C4H5AgN4S2 (P-1) by r2SCAN+rVV10 => elastic constant (C44) 3.4 GPa, elastic constant (C55) 14.7 GPa, elastic constant (C66) 4.6 GPa, elastic constant (C14) -0.7 GPa, elastic constant (C15) -0.5 GPa, elastic constant (C16) 2.3 GPa
Zr2N2Se (P63/mmc), F(Se) by HSE => transition level above valence band (+1/0) 1.14 eV, transition level below conduction band (+1/0) 0.01 eV